Calculated properties

When a neutral O monovacancy (site 1 of 3) in BaMnAs2O8 (space group C2/m, no. 12) (36 atoms per supercell) is calculated with HSE (remark: not the ground state), the average outward displacement of the defect's nearest neighbors is -0.024 Å and the maximum host-atom displacement is 0.316 Å.
We ran DFT-LDA on ZrTe2 (space group R-3m, no. 166) (+0.5% equibiaxial strain in (0001)) and found that its lowest q = 0 optical phonon frequency ν_opt (minus sign if imaginary) is 101.0 cm-1.
We ran optPBE-vdW on Zn2VSe4 (space group I-4, no. 82) (remark: doubtful: it includes the strain energy of another functional's geometry) and found that its E_f is -0.55 eV per atom.
When Ge2SiN4 (space group R-3, no. 148) is calculated with r²SCAN, the D_calc is 4.67 g/cc, the formation energy ΔE_cp relative to the most competing phases is -1 meV/atom and the atomization energy per atom is 5.05 eV per atom.
We ran r²SCAN on LaCoRuGe2 (space group I-4m2, no. 119) and found that its La 5d electron count per atom (filled states) is 2.1, its barycentre of the filled part of the La 5d band referenced to the Fermi energy is -2.80 eV, its La 4f electron count per atom (filled states) is 0.2, its barycentre of the filled part of the La 4f band referenced to the Fermi energy is -1.92 eV, its Co 3d electron count per atom (filled states) is 8.0 and its barycentre of the filled part of the Co 3d band referenced to the Fermi energy is -1.59 eV.
We ran r²SCAN on HfNi4Al8 (space group I4/mmm, no. 139) and found that its mean imaginary part of the interband dielectric function from 800 to 2500 nm is 40.
We ran r²SCAN on Ca3IrAg2 (space group Cmmm, no. 65) and found that its electronic density of states at the Fermi level N(E_F) is 0.35 per eV per atom.
When Hf3Zr3GeSb2 (space group P-62m, no. 189) is calculated with r²SCAN, the total DOS at the Fermi energy calculated with SOC is 0.34 per eV per atom.
We ran Boltzmann equation in PET-MAD, on a structure that the potential relaxed and DFT didn't on ZnGeN2 (space group P-4m2, no. 115) (temperature: 300) and found that its orientationally averaged κ_ph at room temperature from the BTE with MLIP force constants is 71.84 W/(m·K), its highest principal lattice thermal conductivity at room temperature from the Peierls–Boltzmann equation with a machine-learned force field is 75.82 W/(m·K), its smallest principal value of the MLIP-based BTE lattice thermal conductivity tensor at room temperature is 63.90 W/(m·K), its κ_L anisotropy (max/min) at room temperature from the phonon BTE with an ML potential is 1.19, its average isotopically pure lattice thermal conductivity at room temperature (BTE, machine-learning potential) is 85.65 W/(m·K) and its mode-averaged relative phonon linewidth ⟨Γ/ω⟩ (MLFF + BTE, 300 K) is 0.40 %.
When Sc2SiS (space group Cmcm, no. 63) is calculated with r²SCAN, the L* value is 68, the color coordinate a* is 5, the b* (CIELAB color) is 3 and the colour coordinate C* (CIELAB) is 6.
When BaIn3Bi (space group I4mm, no. 107) is calculated with r2SCAN+rVV10, the main component V_zz of the EFG tensor at Ba is 3.71 ×10²¹ V/m², the η_Q(Ba) is 0.00, the Ba quadrupolar coupling constant C_Q (absolute value) is 21.2 MHz, the highest nuclear quadrupole resonance frequency of barium is 10.6 MHz, the main component V_zz of the EFG tensor at Bi is 49.6 ×10²¹ V/m² and the η_Q(Bi) is 0.00.
When Co3Ni2 (space group R-3m, no. 166) is calculated with r²SCAN, the volume-normalised absorption cross-section of a small spherical particle in water over 400–700 nm is 13 μm²/μm³ and the volume-normalised absorption cross-section of a small spherical particle in water over 700–1350 nm is 3.5 μm²/μm³.
We ran optB86b-vdW on MgCd4Se2Te3(11-20) (space group R3m, no. 160) (8.9 Å thick film) and found that its calculated band gap E_g is 1.41 eV.
We ran r2SCAN with HSE06 band edges on Cr on Mo's site in ErMoO4Cl (space group C2/m) (remark: further charges may be stable) and found that its zero-phonon line for hole capture in charge state -1 is 2.46 eV, its d_FC (hole capture, initial charge state -1) is 1.17 eV, its mean phonon energy E_ph for capture of a hole by the -1 charge state is 72 meV, its lower bound on the Huang–Rhys factor S for hole capture in charge state -1 is 16.1, its classical barrier ΔE_b for non-radiative hole capture in the -1 charge state is 0.36 eV and its photoluminescence peak energy for radiative recombination of a valence-band hole with the defect in charge state -1 is 1.29 eV.
We ran HSE on Y3GaN (space group Pm-3m, no. 221) and found that its calculated band gap E_g is 0.00 eV.
We ran HSE on CdZn3Hg2S5Se (space group Cm, no. 8) (remark: without LO-TO splitting) and found that its ω_max(Γ) is 316 cm-1.